DFT results

Pb2HfRuO6 (I4/m)
functional: HSE06
remark: another spin order may be lower
net magnetic moment: 2.0 μB/formula unit

Au2Bi3 (P6_3/mmc)
functional: r2SCAN+rVV10
net magnetic moment: 0.00 μB/formula unit

RhBeB (Pmn2_1)
functional: r²SCAN
net magnetic moment: 0.00 μB/formula unit

CuGaO2 (P3m1)
functional: LDA+U
net magnetic moment: 0.16 μB/formula unit

KTlTe3 (Imm2)
functional: r2SCAN+rVV10
net magnetic moment: 0.00 μB/formula unit

V2NiCuSi2 (Pmc2_1)
functional: r²SCAN
net magnetic moment: 0.00 μB/formula unit

KSrCeSbO6 (R3)
functional: r2SCAN+rVV10
net magnetic moment: 0.00 μB/formula unit

IrSi3 (P6_3mc)
functional: r2SCANh
net magnetic moment: 0.37 μB/formula unit

Sr4RhPt (C2/c)
functional: r²SCAN
net magnetic moment: 0.00 μB/formula unit

TiFeB4 (P6/mmm)
functional: r²SCAN
net magnetic moment: 2.00 μB/formula unit

Mn3ReO6 (P-1)
functional: PBE+U
remark: another spin order may be lower
net magnetic moment: 4.0 μB/formula unit

Ba7Bi3O2 (I4/mmm)
functional: rev-vdW-DF2
net magnetic moment: 0.00 μB/formula unit